DFT results

spinel Mg₂SiO₄, +1.6% biaxial strain in the (001) plane, other dimensions held / PBEsol / E(ε) − E(0) 5.827 meV atom⁻¹ / average in-plane stress (σxx + σyy)/2 (tensile > 0) 6.434 GPa
cubic CdTe (F4̄3m, No. 216), +3% biaxial strain in the (001) plane / PBEsol / E(ε) − E(0) 7.139 meV atom⁻¹ / average in-plane stress (σxx + σyy)/2 (tensile > 0) 1.140 GPa
face-centered cubic Au, -2% biaxial strain in the (001) plane / r2SCAN (remark: doubtful) / E(ε) − E(0) 2.521 meV atom⁻¹
ceria (CeO₂) (Fm3̄m, No. 225), -1.5% biaxial strain in the (001) plane / SevenNet-l3i5 (machine-learned potential) / E(ε) − E(0) 6.961 meV atom⁻¹ / average in-plane stress (σxx + σyy)/2 (tensile > 0) -5.554 GPa
Zr2Ag (I4/mmm), +0.75% biaxial strain in the (001) plane / PET-OMat-S (machine-learned potential) / E(ε) − E(0) 0.628 meV atom⁻¹ / average in-plane stress (σxx + σyy)/2 (tensile > 0) 0.632 GPa
ZnO (F-43m), -2% biaxial strain in the (111) plane / Tersoff (force field) / E(ε) − E(0) 6.710 meV atom⁻¹ / average in-plane stress (σxx + σyy)/2 (tensile > 0) -4.636 GPa
hexagonal TiB₂, +2.4% uniaxial strain along [1-100], other dimensions held / PET-MAD-S 1.6 (machine-learned potential) / E(ε) − E(0) 7.569 meV atom⁻¹ / uniaxial stress σ (positive in tension) 11.68 GPa
zincblende BeSe (F4̄3m, No. 216), -2.4% uniaxial strain along [110] / PBE / E(ε) − E(0) 4.473 meV atom⁻¹ / uniaxial stress σ (positive in tension) -3.498 GPa
antifluorite Mg₂Si, -1.5% uniaxial strain along [110] / CHGNet 0.3.0 (machine-learned potential) / E(ε) − E(0) 0.292 meV atom⁻¹ / uniaxial stress σ (positive in tension) -0.275 GPa
Sn₂GeSi (P4̄m2, No. 115), +3% uniaxial strain along [001], other dimensions held / r2SCAN / E(ε) − E(0) 7.042 meV atom⁻¹ / uniaxial stress σ (positive in tension) 2.707 GPa
cubic ZnS, +2% biaxial strain in the (001) plane / PET-OMAD-S (machine-learned potential) / E(ε) − E(0) 4.148 meV atom⁻¹ / average in-plane stress (σxx + σyy)/2 (tensile > 0) 1.723 GPa
chromium titanium vanadium carbide CrTi₂VC₄ (C2/m, No. 12), +1.6% biaxial strain in the (100) plane / MACE-MPA-0 (machine-learned potential) / E(ε) − E(0) 7.843 meV atom⁻¹ / average in-plane stress (σxx + σyy)/2 (tensile > 0) 8.375 GPa
Fe3Co (Cmmm), +1.5% uniaxial strain along [010] / SevenNet-l3i5 (machine-learned potential) / E(ε) − E(0) 0.987 meV atom⁻¹ / uniaxial stress σ (positive in tension) 2.015 GPa
B3 AlP, +2.4% shear strain between [110] and [001] / PBEsol+D3(BJ) / E(ε) − E(0) 2.166 meV atom⁻¹ / shear stress τ 1.444 GPa
potassium yttrium sulfide KYS₂ (R3̄m, No. 166), -0.75% biaxial strain in the (0001) plane / PW91 / E(ε) − E(0) 1.012 meV atom⁻¹ / average in-plane stress (σxx + σyy)/2 (tensile > 0) -0.777 GPa
zinc-blende AlAs (F-43m), +1.5% biaxial strain in the (110) plane / r2SCAN+D3(BJ) / E(ε) − E(0) 5.135 meV atom⁻¹ / average in-plane stress (σxx + σyy)/2 (tensile > 0) 2.434 GPa
rock-salt YAs (Fm-3m), -3% biaxial strain in the (001) plane / PET-OMat-S (machine-learned potential) / E(ε) − E(0) 29.39 meV atom⁻¹ / average in-plane stress (σxx + σyy)/2 (tensile > 0) -6.829 GPa
B₂NP (P4̄m2, No. 115), +1.5% uniaxial strain along [001] / r2SCAN / E(ε) − E(0) 2.798 meV atom⁻¹ / uniaxial stress σ (positive in tension) 7.168 GPa
cobalt palladium nickel silicide CoPdNi₂Si₈ (Cm, No. 8), +1.6% biaxial strain in the (010) plane, other dimensions held / MACE-MPA-0 (machine-learned potential) / E(ε) − E(0) 7.313 meV atom⁻¹ / average in-plane stress (σxx + σyy)/2 (tensile > 0) 5.019 GPa
h-BN (P6₃/mmc, No. 194), +1% biaxial strain in the (0001) plane / LDA / E(ε) − E(0) 5.935 meV atom⁻¹ / average in-plane stress (σxx + σyy)/2 (tensile > 0) 10.80 GPa
rocksalt SrO (Fm3̄m, No. 225), -2% biaxial strain in the (001) plane / PET-OMat-S (machine-learned potential) / E(ε) − E(0) 8.574 meV atom⁻¹ / average in-plane stress (σxx + σyy)/2 (tensile > 0) -4.106 GPa
ferroselite (FeSe₂), +2.4% biaxial strain in the (100) plane, other dimensions held / WC / E(ε) − E(0) 18.09 meV atom⁻¹ / average in-plane stress (σxx + σyy)/2 (tensile > 0) 7.266 GPa
GaBAs₂ (P4̄m2, No. 115), +2% biaxial strain in the (001) plane, other dimensions held / PBEsol / E(ε) − E(0) 9.117 meV atom⁻¹ / average in-plane stress (σxx + σyy)/2 (tensile > 0) 4.041 GPa
zincblende CdS, -2.4% biaxial strain in the (001) plane / Stillinger-Weber (force field) / E(ε) − E(0) 11.21 meV atom⁻¹ / average in-plane stress (σxx + σyy)/2 (tensile > 0) -3.111 GPa
YB6 (Pm-3m), +4.5% biaxial strain in the (001) plane / PET-MAD-S 1.6 (machine-learned potential) / E(ε) − E(0) 51.07 meV atom⁻¹ / average in-plane stress (σxx + σyy)/2 (tensile > 0) 17.32 GPa
rhombohedral Al4C3 (R-3m), +2.4% uniaxial strain along [0001] / PET-MAD-S 1.6 (machine-learned potential) / E(ε) − E(0) 6.777 meV atom⁻¹ / uniaxial stress σ (positive in tension) 7.653 GPa
2H-GeC, -1% biaxial strain in the (0001) plane / PET-OMAD-S+D3(BJ) (machine-learned potential) / E(ε) − E(0) 3.724 meV atom⁻¹ / average in-plane stress (σxx + σyy)/2 (tensile > 0) -5.201 GPa
rocksalt LiCl, +2.4% biaxial strain in the (001) plane / PET-OMat-S (machine-learned potential) / E(ε) − E(0) 2.958 meV atom⁻¹ / average in-plane stress (σxx + σyy)/2 (tensile > 0) 1.087 GPa
MgAl₂O₄ spinel, -3% uniaxial strain along [001] / PBEsol / E(ε) − E(0) 4.110 meV atom⁻¹ / uniaxial stress σ (positive in tension) -4.293 GPa
indium gallium aluminum oxide InGaAl₂O₆ (R3, No. 146), +0.8% biaxial strain in the (0001) plane / PBE / E(ε) − E(0) 1.602 meV atom⁻¹ / average in-plane stress (σxx + σyy)/2 (tensile > 0) 3.455 GPa
intermetallic AuIn₂ (Fm3̄m, No. 225), -1% uniaxial strain along [001] / SevenNet-0 (machine-learned potential) / E(ε) − E(0) 0.213 meV atom⁻¹ / uniaxial stress σ (positive in tension) -0.269 GPa
Cd2HgS3 (I-4m2), -2% biaxial strain in the (001) plane / LDA / E(ε) − E(0) 3.287 meV atom⁻¹ / average in-plane stress (σxx + σyy)/2 (tensile > 0) -1.036 GPa